Calculated properties

At the r2SCAN level, Mn₄ZnSiC₂ (P6̄m2, hexagonal) shows an energy above hull of 86 meV/atom, a cohesive energy of 4.38 eV/atom, a states at Fermi level of 0.11 per eV per atom, an unenhanced Sommerfeld coefficient of 2.16 mJ/(mol K²) and a density of 6.41 g/cm³.
According to r2SCAN+rVV10, Sc₂SbTe (R3̄m, rhombohedral) has an energy above hull of 34 meV/atom, a cohesive energy of 4.68 eV/atom, a states at Fermi level of 0.52 per eV per atom, an unenhanced Sommerfeld coefficient of 4.88 mJ/(mol K²), a density of 5.59 g/cm³ and a formation energy with spin-orbit coupling of -1.248 eV/atom.
According to r2SCAN, HfCoRhZn (F4̄3m, cubic) has an energy above hull of 40 meV/atom, a cohesive energy of 5.03 eV/atom, a states at Fermi level of 0.28 per eV per atom, an unenhanced Sommerfeld coefficient of 2.64 mJ/(mol K²), a density of 11.7 g/cm³ and a formation energy with spin-orbit coupling of -0.539 eV/atom.
According to r2SCAN, HfZr₂Ru₃ (P3̄m1, trigonal) has an energy above hull of 0.0 meV/atom, a cohesive energy of 6.87 eV/atom, a states at Fermi level of 0.19 per eV per atom, an unenhanced Sommerfeld coefficient of 2.64 mJ/(mol K²), a density of 10.72 g/cm³ and a formation energy with spin-orbit coupling of -0.770 eV/atom.
At the r2SCAN level, CaLaSn₄ (Cmcm, orthorhombic) shows an energy above hull of 81 meV/atom, a cohesive energy of 3.73 eV/atom, a states at Fermi level of 0.51 per eV per atom, an unenhanced Sommerfeld coefficient of 7.20 mJ/(mol K²), a density of 6.14 g/cm³ and a formation energy with spin-orbit coupling of -0.557 eV/atom.
According to r2SCAN+rVV10, InSn₄Te₅ (R3̄m, rhombohedral) has an energy above hull of 17 meV/atom, a cohesive energy of 3.20 eV/atom, a states at Fermi level of 0.31 per eV per atom, an unenhanced Sommerfeld coefficient of 7.2 mJ/(mol K²), a density of 6.54 g/cm³ and a formation energy with spin-orbit coupling of -0.286 eV/atom.
At the r2SCAN+rVV10 level, LaYSbAs (R3m, rhombohedral) shows an energy above hull of 55 meV/atom, a cohesive energy of 5.23 eV/atom, a states at Fermi level of 0.10 per eV per atom, an unenhanced Sommerfeld coefficient of 0.92 mJ/(mol K²), a density of 5.99 g/cm³ and a formation energy with spin-orbit coupling of -1.623 eV/atom.
At the r2SCAN level, CaRhCu (Imma, orthorhombic) shows an energy above hull of 0.0 meV/atom, a cohesive energy of 4.16 eV/atom, a states at Fermi level of 0.64 per eV per atom, an unenhanced Sommerfeld coefficient of 4.50 mJ/(mol K²) and a density of 6.74 g/cm³.
At the r2SCAN level, LaRhSi (P2₁/c, monoclinic) shows an energy above hull of 22 meV/atom, a cohesive energy of 5.71 eV/atom, a states at Fermi level of 0.30 per eV per atom, an unenhanced Sommerfeld coefficient of 2.10 mJ/(mol K²) and a density of 7.00 g/cm³.
At the r2SCAN level, Y3Pd3Al2 (P63/mcm) shows an energy above hull of 92 meV/atom, a cohesive energy of 4.81 eV/atom, a states at Fermi level of 0.58 per eV per atom, an unenhanced Sommerfeld coefficient of 10.88 mJ/(mol K²) and a density of 6.54 g/cm³.
According to r2SCAN, ScRu2Sn (P4/mmm) has an energy above hull of 0.0 meV/atom, a cohesive energy of 5.51 eV/atom, a states at Fermi level of 0.43 per eV per atom, an unenhanced Sommerfeld coefficient of 4.04 mJ/(mol K²), a density of 9.39 g/cm³ and a formation energy with spin-orbit coupling of -0.538 eV/atom.
According to r2SCAN, Ag₆InO₈(NO₃) (Fmm2, orthorhombic) has an energy above hull of 0.0 meV/atom, a cohesive energy of 3.34 eV/atom, a states at Fermi level of 0.35 per eV per atom, an unenhanced Sommerfeld coefficient of 15.8 mJ/(mol K²) and a density of 6.53 g/cm³.
At the r2SCAN+rVV10 level, Y₄ZnTe₃ (Cmmm, orthorhombic) shows an energy above hull of 27 meV/atom, a cohesive energy of 4.60 eV/atom, a states at Fermi level of 0.33 per eV per atom, an unenhanced Sommerfeld coefficient of 6.24 mJ/(mol K²), a density of 5.92 g/cm³ and a formation energy with spin-orbit coupling of -1.275 eV/atom.
At the r2SCAN level, MgFe₆Al₆ (Immm, orthorhombic) shows an energy above hull of 15 meV/atom, a cohesive energy of 4.15 eV/atom, a states at Fermi level of 0.31 per eV per atom, an unenhanced Sommerfeld coefficient of 9.6 mJ/(mol K²) and a density of 4.82 g/cm³.
According to r2SCAN, MgAg4Ga (P4/mmm) has an energy above hull of 54 meV/atom, a cohesive energy of 2.71 eV/atom, a states at Fermi level of 0.24 per eV per atom, an unenhanced Sommerfeld coefficient of 3.42 mJ/(mol K²) and a density of 8.38 g/cm³.
At the r2SCAN level, Hf₄Co₂In₅ (P2/m, monoclinic) shows an energy above hull of 0.0 meV/atom, a cohesive energy of 4.60 eV/atom, a states at Fermi level of 0.28 per eV per atom, an unenhanced Sommerfeld coefficient of 7.3 mJ/(mol K²), a density of 10.7 g/cm³ and a formation energy with spin-orbit coupling of -0.346 eV/atom.
At the r2SCAN level, BaPt₃Ge₂ (C2/m, monoclinic) shows an energy above hull of 72 meV/atom, a cohesive energy of 5.17 eV/atom, a states at Fermi level of 0.44 per eV per atom, an unenhanced Sommerfeld coefficient of 6.24 mJ/(mol K²), a density of 11.86 g/cm³ and a formation energy with spin-orbit coupling of -0.668 eV/atom.
According to r2SCAN, Zr₂Ni₇ (C2/m, monoclinic) has an energy above hull of 0.0 meV/atom, a cohesive energy of 5.29 eV/atom, a states at Fermi level of 0.79 per eV per atom, an unenhanced Sommerfeld coefficient of 16.74 mJ/(mol K²) and a density of 8.66 g/cm³.
According to r2SCAN, La₂Ru₂Al (Immm, orthorhombic) has an energy above hull of 76 meV/atom, a cohesive energy of 5.21 eV/atom, a states at Fermi level of 0.55 per eV per atom, an unenhanced Sommerfeld coefficient of 6.45 mJ/(mol K²) and a density of 7.67 g/cm³.
At the r2SCAN level, AgAu6Sb (Fmmm) shows an energy above hull of 71 meV/atom, a cohesive energy of 3.21 eV/atom, a states at Fermi level of 0.27 per eV per atom, an unenhanced Sommerfeld coefficient of 5.04 mJ/(mol K²), a density of 15.89 g/cm³ and a formation energy with spin-orbit coupling of 0.039 eV/atom.
According to r2SCAN, Sc₃PdZn₃Ge₂ (P6̄2m, hexagonal) has an energy above hull of 0.0 meV/atom, a cohesive energy of 3.92 eV/atom, a states at Fermi level of 0.34 per eV per atom, an unenhanced Sommerfeld coefficient of 7.20 mJ/(mol K²) and a density of 6.27 g/cm³.
According to r2SCAN+rVV10, Ta₂RhS₆ (C2/m, monoclinic) has an energy above hull of 63 meV/atom, a cohesive energy of 5.52 eV/atom, a states at Fermi level of 0.22 per eV per atom, an unenhanced Sommerfeld coefficient of 4.59 mJ/(mol K²), a density of 6.31 g/cm³ and a formation energy with spin-orbit coupling of -0.966 eV/atom.
At the r2SCAN level, TaMo3 (Cmmm) shows an energy above hull of 11 meV/atom, a cohesive energy of 6.34 eV/atom, a states at Fermi level of 0.47 per eV per atom, an unenhanced Sommerfeld coefficient of 4.40 mJ/(mol K²), a density of 12.06 g/cm³ and a formation energy with spin-orbit coupling of -0.133 eV/atom.
At the r2SCAN level, Y₄PS₃ (I4/mmm, tetragonal) shows an energy above hull of 0.0 meV/atom, a cohesive energy of 5.81 eV/atom, a states at Fermi level of 0.37 per eV per atom, an unenhanced Sommerfeld coefficient of 7.04 mJ/(mol K²) and a density of 4.65 g/cm³.
At the r2SCAN+rVV10 level, Tl₂AgPdCl₆ (I4/m, tetragonal) shows an energy above hull of 0.0 meV/atom, a cohesive energy of 2.96 eV/atom, a states at Fermi level of 0.17 per eV per atom, an unenhanced Sommerfeld coefficient of 4.1 mJ/(mol K²), a density of 5.67 g/cm³ and a formation energy with spin-orbit coupling of -0.903 eV/atom.
According to r2SCAN, TaNi2Cu (Pmmn) has an energy above hull of 33 meV/atom, a cohesive energy of 5.50 eV/atom, a states at Fermi level of 0.53 per eV per atom, an unenhanced Sommerfeld coefficient of 5.00 mJ/(mol K²), a density of 12.2 g/cm³ and a formation energy with spin-orbit coupling of -0.214 eV/atom.
According to r2SCAN, YZr₂N₃ (P3̄m1, trigonal) has an energy above hull of 9 meV/atom, a cohesive energy of 6.94 eV/atom, a states at Fermi level of 0.26 per eV per atom, an unenhanced Sommerfeld coefficient of 3.66 mJ/(mol K²) and a density of 6.79 g/cm³.
At the r2SCAN level, Mg₄NiPd₂ (R3̄m, rhombohedral) shows an energy above hull of 83 meV/atom, a cohesive energy of 3.21 eV/atom, a states at Fermi level of 0.43 per eV per atom, an unenhanced Sommerfeld coefficient of 7.07 mJ/(mol K²) and a density of 5.11 g/cm³.
According to r2SCAN, BaAuAl₃ (Cmcm, orthorhombic) has an energy above hull of 0.0 meV/atom, a cohesive energy of 3.75 eV/atom, a states at Fermi level of 0.36 per eV per atom, an unenhanced Sommerfeld coefficient of 4.20 mJ/(mol K²), a density of 6.03 g/cm³ and a formation energy with spin-orbit coupling of -0.519 eV/atom.
At the r2SCAN level, Sc₃Hf₂TaN₆ (C2/m, monoclinic) shows an energy above hull of 55 meV/atom, a cohesive energy of 7.10 eV/atom, a states at Fermi level of 0.27 per eV per atom, an unenhanced Sommerfeld coefficient of 7.6 mJ/(mol K²), a density of 9.32 g/cm³ and a formation energy with spin-orbit coupling of -1.972 eV/atom.
According to r2SCAN, Ni2In-type MnCoSi (P63/mmc) has an energy above hull of 90 meV/atom, a cohesive energy of 4.58 eV/atom, a states at Fermi level of 0.41 per eV per atom, an unenhanced Sommerfeld coefficient of 2.88 mJ/(mol K²) and a density of 6.77 g/cm³.
At the r2SCAN level, PrBC (P2₁2₁2₁, orthorhombic) shows an energy above hull of 0.0 meV/atom, a states at Fermi level of 0.25 per eV per atom, an unenhanced Sommerfeld coefficient of 1.77 mJ/(mol K²) and a density of 6.00 g/cm³.